According to DFT-r2SCAN, triclinic Rb2USi4O12 (P-1, no. 2) has an elastic constant C11 of 77.1 GPa, an elastic constant C12 of 25.1 GPa, an elastic constant C13 of 25.4 GPa, an elastic constant C22 of 44.5 GPa, an elastic constant C23 of 20.8 GPa and an elastic constant C33 of 103 GPa. At the DFT-r2SCAN level, monoclinic RuO2 (C2/m, no. 12) shows an elastic constant C46 of 1.1 GPa. According to DFT-r2SCAN, monoclinic Y2NbC2 (C2/c, no. 15) has an elastic constant C11 of 271 GPa, an elastic constant C12 of 57.3 GPa, an elastic constant C13 of 66.4 GPa, an elastic constant C22 of 185 GPa, an elastic constant C23 of 55.9 GPa and an elastic constant C33 of 269 GPa. According to r2SCAN+U, monoclinic Sr2La2CuMnO8 (C2/m, no. 12) has an elastic constant C44 of 76.1 GPa, an elastic constant C55 of 76.4 GPa, an elastic constant C66 of 72.3 GPa, an elastic constant C15 of -5.0 GPa, an elastic constant C25 of 4.7 GPa and an elastic constant C35 of -1.7 GPa. At the r2SCAN+rVV10 level, monoclinic Sr8SbP4 (C2/m, no. 12) shows an elastic constant C55 of 7.0 GPa, an elastic constant C66 of 8.7 GPa, an elastic constant C15 of 1.7 GPa, an elastic constant C35 of 1.9 GPa and an elastic constant C46 of 1.7 GPa. At the r2SCAN+rVV10 level, YZnInTe3 (Cmcm) shows an elastic constant C11 of 67.5 GPa, an elastic constant C12 of 22.2 GPa, an elastic constant C13 of 10.3 GPa, an elastic constant C22 of 37.0 GPa, an elastic constant C23 of 10.9 GPa and an elastic constant C33 of 66.6 GPa. According to DFT-r2SCAN, monoclinic Al4TiO8 (C2/m, no. 12) has an elastic constant C46 of -10.5 GPa. At the r2SCAN+rVV10 level, triclinic C9H14ClNO4S2 (P-1, no. 2) shows an elastic constant C24 of 5.3 GPa, an elastic constant C25 of -0.1 GPa, an elastic constant C26 of 2.4 GPa, an elastic constant C34 of 1.8 GPa, an elastic constant C35 of -3.6 GPa and an elastic constant C36 of -1.8 GPa. According to DFT-r2SCAN, orthorhombic TiV3W4 (Pmmm, no. 47) has an elastic constant C44 of 75.1 GPa, an elastic constant C55 of 46.5 GPa and an elastic constant C66 of 30.4 GPa. At the r2SCAN+U level, Na2MnP2O7 (P-1) shows an elastic constant C11 of 110 GPa, an elastic constant C12 of 16.0 GPa, an elastic constant C13 of 34.3 GPa, an elastic constant C22 of 78.6 GPa, an elastic constant C23 of 31.4 GPa and an elastic constant C33 of 117 GPa. According to r2SCAN+rVV10, monoclinic MnTe2S6 (C2/m, no. 12) has an elastic constant C44 of 3.0 GPa, an elastic constant C55 of 10.3 GPa, an elastic constant C66 of 6.2 GPa, an elastic constant C15 of 0.7 GPa, an elastic constant C25 of 1.2 GPa and an elastic constant C35 of 6.5 GPa. At the DFT-r2SCAN level, monoclinic SrSnO3 (P21/c, no. 14) shows an elastic constant C46 of 10.6 GPa. According to DFT-r2SCAN, Ni3Pt2Cu3 (Pmmm) has an elastic constant C11 of 264 GPa, an elastic constant C12 of 180 GPa, an elastic constant C13 of 164 GPa, an elastic constant C22 of 264 GPa, an elastic constant C23 of 179 GPa and an elastic constant C33 of 261 GPa. At the r2SCAN+rVV10 level, KTcCl3 (C2/c) shows an elastic constant C11 of 38.7 GPa, an elastic constant C12 of 14.6 GPa, an elastic constant C13 of 9.5 GPa, an elastic constant C22 of 47.9 GPa, an elastic constant C23 of 14.7 GPa and an elastic constant C33 of 46.6 GPa. According to DFT-r2SCAN, VMn6Al5 (Immm) has an elastic constant C44 of 111 GPa, an elastic constant C55 of 17.5 GPa and an elastic constant C66 of 116 GPa. At the r2SCAN+U level, SnMoO2 (P2/c) shows an elastic constant C44 of 34.0 GPa, an elastic constant C55 of 38.9 GPa, an elastic constant C66 of 36.5 GPa, an elastic constant C15 of 34.0 GPa, an elastic constant C25 of -6.5 GPa and an elastic constant C35 of 3.9 GPa.